| crystal | space group | method | result |
|---|---|---|---|
| Ba4YBi2TaO12 | Cm | the Bethe-Salpeter equation (on r²SCAN's bands) | BSE binding energy of the lowest singlet exciton 0.445 eV; singlet–triplet energy gap ΔE_ST 172.1 meV; oscillator strength f of the lowest-energy bright exciton, maximized over light polarization 2.7 per nm³; first bright exciton's total oscillator strength 0.88 per nm³; splitting between the lowest singlet and the first non-dark singlet 0.000 meV; splitting between the lowest singlet exciton and the first bright exciton 0.000 meV |
| Li₆PdSc₂O₇ | P1̄, No. 2 | the Bethe-Salpeter equation (on r²SCAN's bands) | BSE binding energy of the lowest singlet exciton 2.310 eV; singlet–triplet energy gap ΔE_ST 450.5 meV; splitting between the lowest singlet and the first non-dark singlet 1680 meV; energy offset ΔE of the lowest optically bright exciton from the lowest singlet state 1744 meV |